DFT results

crystal  space group  case  functional  remark  result
AuCrS4  P2/m  at 300 K  r2SCAN  -  cubic anharmonic force as a percentage of the harmonic force at classical thermal displacements 16; 100 × τ_4ph⁻¹/τ_total⁻¹ for heat-carrying modes 5; coherence contribution to lattice thermal conductivity in percent 0.00
La2ZrIr3Ge4  P-4m2  -  r2SCAN  -  imaginary part of the interband dielectric function at 0.5 eV 56; imaginary part of the interband dielectric function at 0.75 eV 31; imaginary part of the interband dielectric function at 1 eV 23; imaginary part of the interband dielectric function at 1.25 eV 18; imaginary part of the interband dielectric function at 1.5 eV 20; imaginary part of the interband dielectric function at 2 eV 13
Zr2Pd deposited on c-BN(110)  -  -  r2SCAN with HSE06 band edges  this method failed its lab check  Ec − EF at the interface 3.05 eV; EF − Ev at the interface 2.73 eV
Bi(SO3)F  P21/m  -  r2SCAN  -  occupation n_6s per Bi atom 1.9; mean energy of the filled bismuth 6s states measured from the valence band edge -8.43 eV; occupation n_6p per Bi atom 1.1; mean energy of the filled bismuth 6p states measured from the valence band edge -4.97 eV; occupation n_3p per S atom 2.1; mean energy of the filled sulfur 3p states measured from the valence band edge -5.23 eV
PdAg  C2/m  -  PBEsol  -  average volume per atom 15.5 Å³/atom
CaIrPdGe2  I-4m2  -  r2SCAN  -  imaginary part of the interband dielectric function at 0.5 eV 55; imaginary part of the interband dielectric function at 0.75 eV 46; imaginary part of the interband dielectric function at 1 eV 29; imaginary part of the interband dielectric function at 1.25 eV 21; imaginary part of the interband dielectric function at 1.5 eV 15; imaginary part of the interband dielectric function at 2 eV 12
LaSc2RhTe6  Cmc21  -  HSE06  -  E_f -1.28 eV/atom
HfNiAs  Pnma  -  r2SCAN  -  elastic stiffness C44 103 GPa; elastic stiffness C55 70.7 GPa; elastic stiffness C66 69.2 GPa
Sc2TiRh3  P4/mmm  -  r2SCAN  -  ⟨V_Bader⟩(Sc) 10.2 Å^3; ⟨V_Bader⟩(Ti) 9.5 Å^3; ⟨V_Bader⟩(Rh) 22.1 Å^3
Ac2Lu2Te5S  Cm  -  HSE06  -  mixing energy relative to AcLuS3 and AcLuTe3 in the Cmcm structure 51.26 meV per atom
RaAg2GeS4  I222  (0 0 1) slab  r2SCAN+rVV10  -  E_surf 0.48 J/m^2
arsenic nitride  Cm  -  r2SCAN+rVV10  -  E_hull 23 meV per atom; cohesion energy 3.93 eV/atom; density 3.14 g/cm^3
Zr6PtAs2  P-62m  -  r2SCAN  -  elastic stiffness C11 224 GPa; elastic stiffness C12 93.1 GPa; elastic stiffness C13 93.7 GPa; elastic stiffness C33 199 GPa; elastic stiffness C44 82.5 GPa
TaFe4Al3  P4/mmm  -  r2SCAN  -  electronic density of states at the Fermi level N(EF) 0.25 per eV per atom
Nb2PdS4  C2/m  -  SOGGA  -  theoretical energy band gap 0.00 eV
LaPt2PdSi2  P-3m1  -  MACE-MPA-0 (machine-learned potential)  -  minimum optical phonon frequency ω_min at the Γ point (imaginary modes negative) 84.14 1/cm